First-principles data

trigonal CaLaBe₂Si₂ [P3̄m1] by r²SCAN (remark: the magnetic order is undecided) => maximum atomic magnetic moment μ_max 0.06 Bohr magnetons, net magnetization 0.03 T, abs((N_↑ − N_↓)/(N_↑ + N_↓)) at E_F 6 %